Calculated properties

Formula & Symmetry & Theory & Remark & B/G & Longitudinal sound velocity v_L [km s⁻¹] & v_t [km s⁻¹] & v_m [km s⁻¹] & T_Debye [K] & Minimum lattice thermal conductivity [W/(m K)] \\
\hline
LiOH·H2O & #12 & r²SCAN+rVV10 & - & 2.24 & 6.25 & 3.31 & 3.70 & 567 & 1.9 \\
YAlTeO6 & #163 & r²SCAN & - & 1.92 & 7.28 & 4.04 & 4.50 & 587 & 1.6 \\
Gd3Lu5O12 & #1 & r²SCAN & - & 2.29 & 5.27 & 2.77 & 3.10 & 378 & 1.0 \\
VNi9Al2 & #123 & r²SCAN & metallic, and in good metals electrons carry most of the heat & 2.00 & 6.68 & 3.66 & 4.08 & 548 & 1.6 \\
Ti5Sn2N3 & #166 & r²SCAN & metallic, and in good metals electrons carry most of the heat & 1.89 & 6.60 & 3.67 & 4.09 & 514 & 1.4 \\
RbK2YV2O8 & #164 & r²SCAN & - & 1.69 & 5.15 & 2.96 & 3.29 & 383 & 0.94 \\
C10H6N6O3 & P-1 & r²SCAN+rVV10 & - & 2.79 & 3.52 & 1.74 & 1.95 & 266 & 0.82 \\
C11H12CoN2O4 & #2 & r²SCAN+rVV10 & - & 2.19 & 3.94 & 2.10 & 2.34 & 336 & 1.1 \\